compound; symmetry; system; experiment; functional; remark; result
BaAg2Ga5; Immm; -; -; r²SCAN; -; "interband ε2 (0.5 eV) 77; interband ε2 (0.75 eV) 52; interband ε2 (1 eV) 44; interband ε2 (1.25 eV) 45; interband ε2 (1.5 eV) 31; interband ε2 (2 eV) 23"
interface between Pt(111) and BeAl₂O₄(100); -; -; -; r2SCAN+rVV10; this method failed a lab check: a work of adhesion's change between two substrates; "work of separation 1.52 J/m²; work of adhesion (at most twice the metal's surface energy) 1.52 J/m²; contact angle 106 degrees"
ordered Mg₀.₅Hg₀.₅Te; Amm2; -; -; r²SCAN; -; computed band gap 0.77 eV
WFe3Al2; P4/mmm; -; -; r²SCAN; -; bulk modulus 152 GPa
Sr₈P₅F; I4̄; -; -; r2SCAN+rVV10; -; magnetic moment 0.00 μB per atom
BaSrAg2Se2F2; P4mm; -; -; r2SCAN + spin-orbit coupling; -; undoped Seebeck coefficient (900 K) -485 μV/K
Zn₂CdAs₂; I4₁/acd; -; -; r2SCAN+rVV10; -; volume 21.8 Å³ per atom
Bi₄GaLa₂; P4̄m2; -; -; r2SCAN+rVV10; -; "field gradient Vzz (La) -2.68 ×10²¹ V/m²; field gradient's asymmetry (La) 0.33; quadrupole coupling size (La) 13.4 MHz; highest NQR line (La) 2.83 MHz; field gradient Vzz (Ga) -1.32 ×10²¹ V/m²; field gradient's asymmetry (Ga) 0.00"
perovskite HfBaS₃; -; -; -; r²SCAN; -; "shear modulus 31.9 GPa; Young's modulus 80.2 GPa; Poisson ratio 0.26; density 5.59 g/cm³; hydrostatic bulk modulus 53.8 GPa; universal anisotropy index 0.93"
SbSiTe3; R-3; -; -; r2SCAN+rVV10; -; elastic constant (C15) 6.0 GPa
Y₃MgN; Pm3̄m; -; -; LDA; without LO-TO splitting; highest zone-center phonon 365 cm⁻¹
amorphous Si75Ca25 oxynitride with 32% N; -; -; -; r2SCAN+rVV10; a learned potential made the glass; "density 2.752 g/cm³; Young's modulus 99.376 GPa; mean coordination of the cations 4.492; mean bond length 1.933 Å; formation energy -2.428 eV/atom"
Sc₁₀Ge₆C(0001) surface; P3̄1m; outermost layer a half layer of Sc, subsurface 3 Ge; -; r²SCAN; -; work function 2.80 eV
C₁₄H₁₄Cl₄O; P1̄; -; -; r2SCAN+rVV10; -; electron effective mass 5.80 electron masses
ordered Ba₀.₀₅Ca₀.₉₅; P4/mmm; -; -; r²SCAN; -; "electrons per atom (filled shells, Ba 5p) 6.0; band centre from the Fermi level (filled shells, Ba 5p) -14.33 eV"
Cs₂C₂O₄; P2₁/c; -; -; r²SCAN; -; computed least direct gap 4.71 eV
Cu₂Te₂O₅Br₂; P4̄; temperature: 600 K; -; r²SCAN; -; "lattice thermal conductivity within one 100 nm grain (a) 0.49 W/(m K); lattice thermal conductivity within one 100 nm grain (b) 0.49 W/(m K); lattice thermal conductivity within one 100 nm grain (c) 0.73 W/(m K)"
alpha-ReCsO₄; -; -; -; r²SCAN; -; "electrons per atom (filled shells, Cs 5p) 6.0; band centre from the valence band top (filled shells, Cs 5p) -5.00 eV; electrons per atom (filled shells, Re 5d) 3.9; band centre from the valence band top (filled shells, Re 5d) -3.70 eV; electrons per atom (filled shells, O 2p) 4.7; band centre from the valence band top (filled shells, O 2p) -1.57 eV"
KTi₃Si₂O₂₅P₆; P3̄1c; -; -; r2SCAN+U; -; density 2.66 g/cm³
Al₄Pd₄Mg₅; I4/m; -; -; r²SCAN; -; "mean Bader basin volume (Mg) 6.8 Å³; mean Bader basin volume (Pd) 36.5 Å³; mean Bader basin volume (Al) 11.0 Å³"
ZnPd(NH₃)₄(C₂O₄)₂·4H₂O; I222; -; -; r2SCAN+rVV10 shifted to the HSE06 gap; -; "refractive index at 589 nm (along a) 1.56; refractive index at 589 nm (along b) 1.52; refractive index at 589 nm (along c) 1.69"
NpNiBiO₆; P3̄1c; -; -; HSE06; -; computed band gap 1.79 eV
rock-salt LiI; -; -; refractive index = 1.96 (NaCl type, single crystal, at 470 nm); LDA; of the electrons alone, at long wavelengths; "refractive index 2.12; birefringence 0.000"
RaLa3Ni2O8; Amm2; -; -; r2SCAN+U shifted to the HSE06 gap; -; "refractive index at long wavelengths 2.63; electronic permittivity 6.92; birefringence at long wavelengths 0.595; birefringence at 589 nm 0.985; onset of direct absorption at 1 per μm 1.37 eV"